Q: What does r2SCAN give for MoPd3 in Pmmn?
A: The colour parameter L* is 85, the a* value is -1, the yellowness (b*) is -1 and the C* is 2.

Q: What does r2SCAN give for rhombohedral CaSc3Rh4 in No. 166?
A: The colour parameter L* is 76, the a* value is 4, the yellowness (b*) is 24 and the C* is 24.

Task: estimate the r2SCAN result for Zr2MoRu5B2 in P4/mbm.
Answer: colour parameter L* 80, a* value 1, yellowness (b*) 0.00 and C* 1

Task: estimate the r2SCAN result for tetragonal Sc5Ir4Sn in No. 123.
Answer: colour parameter L* 78, a* value 2, yellowness (b*) 14 and C* 14

Task: estimate the r2SCAN result for Rh2AuSn in Fm-3m.
Answer: colour parameter L* 77, a* value 5, yellowness (b*) 7 and C* 8

Task: estimate the r2SCAN result for Y2NiGa8 in P4/mmm.
Answer: colour parameter L* 84, a* value -1, yellowness (b*) -1 and C* 1

Q: What does r2SCAN give for Y2Mg3Zn2 in C2/m?
A: The colour parameter L* is 81, the a* value is 3, the yellowness (b*) is 2 and the C* is 4.

Q: What does r2SCAN give for tetragonal Y2MgNi4Sn3 in No. 115?
A: The colour parameter L* is 73, the a* value is 8, the yellowness (b*) is 9 and the C* is 12.

Task: estimate the r2SCAN result for hexagonal Ta6NiSn2 in No. 189.
Answer: colour parameter L* 78, a* value -2, yellowness (b*) 2 and C* 3

Q: What does r2SCAN give for Sc3Zr in Imm2?
A: The colour parameter L* is 80, the a* value is 1, the yellowness (b*) is -2 and the C* is 2.

Q: What does r2SCAN give for tetragonal BaMg2Ga2 in No. 139?
A: The colour parameter L* is 79, the a* value is 0.00, the yellowness (b*) is 6 and the C* is 6.

Task: estimate the r2SCAN+rVV10 result for rhombohedral La8Sb4AsSe3 in No. 166.
Answer: colour parameter L* 63, a* value -1, yellowness (b*) -2 and C* 2

Task: estimate the r2SCAN result for tetragonal Ta2Be in No. 140.
Answer: colour parameter L* 78, a* value 3, yellowness (b*) 3 and C* 4

Q: What does r2SCAN give for Nb4SnB3 in P63/mmc?
A: The colour parameter L* is 77, the a* value is -2, the yellowness (b*) is 1 and the C* is 2.

Task: estimate the r2SCAN result for hexagonal LaNiP in No. 194.
Answer: colour parameter L* 71, a* value -2, yellowness (b*) 2 and C* 2

Q: What does r2SCAN+rVV10 give for La6Ge2AsS3 in C2/m?
A: The colour parameter L* is 60, the a* value is 2, the yellowness (b*) is -4 and the C* is 4.

Task: estimate the r2SCAN result for CaNi2Ga in R-3m.
Answer: colour parameter L* 74, a* value 3, yellowness (b*) -3 and C* 4

Q: What does r2SCAN give for orthorhombic Mg2HfIn3 in No. 65?
A: The colour parameter L* is 82, the a* value is 2, the yellowness (b*) is -1 and the C* is 3.

Task: estimate the r2SCAN result for monoclinic Y2GaSn in No. 11.
Answer: colour parameter L* 71, a* value -1, yellowness (b*) 2 and C* 2

Task: estimate the r2SCAN result for Mg3Ni2Ge in Fd-3m.
Answer: colour parameter L* 83, a* value 2, yellowness (b*) 2 and C* 3

Q: What does r2SCAN give for Cu3AgAl2 in C2/c?
A: The colour parameter L* is 84, the a* value is 0.00, the yellowness (b*) is 1 and the C* is 1.

Task: estimate the r2SCAN result for orthorhombic LiLaSn2 in No. 63.
Answer: colour parameter L* 75, a* value 2, yellowness (b*) -2 and C* 3

Task: estimate the r2SCAN result for hexagonal CaMg6Ag4 in No. 187.
Answer: colour parameter L* 91, a* value 2, yellowness (b*) 6 and C* 6

Q: What does r2SCAN+rVV10 give for CaSb in P-62m?
A: The colour parameter L* is 68, the a* value is 2, the yellowness (b*) is -4 and the C* is 5.

Q: What does r2SCAN give for rhombohedral BaCu12Si6 in No. 166?
A: The colour parameter L* is 78, the a* value is -1, the yellowness (b*) is 4 and the C* is 4.

Task: estimate the r2SCAN result for orthorhombic TiPd3Au4 in No. 71.
Answer: colour parameter L* 86, a* value -1, yellowness (b*) 4 and C* 5

Q: What does r2SCAN give for Sc3Cu3GeSi2 in P-62m?
A: The colour parameter L* is 75, the a* value is 0.00, the yellowness (b*) is 1 and the C* is 1.

Task: estimate the r2SCAN result for orthorhombic Rh2NiGe in No. 69.
Answer: colour parameter L* 81, a* value 1, yellowness (b*) 1 and C* 1

Q: What does r2SCAN give for Y2PtZn in P21/m?
A: The colour parameter L* is 79, the a* value is 0.00, the yellowness (b*) is 11 and the C* is 11.

Task: estimate the r2SCAN result for triclinic Pt2Cu2Au3 in No. 2.
Answer: colour parameter L* 82, a* value 1, yellowness (b*) 4 and C* 4

Task: estimate the r2SCAN result for La3Ir2Ga3 in Cmcm.
Answer: colour parameter L* 77, a* value 0.00, yellowness (b*) 0.00 and C* 0.00

Q: What does r2SCAN give for tetragonal tantalum digermanide (TaGe2) in No. 139?
A: The colour parameter L* is 78, the a* value is 1, the yellowness (b*) is -4 and the C* is 4.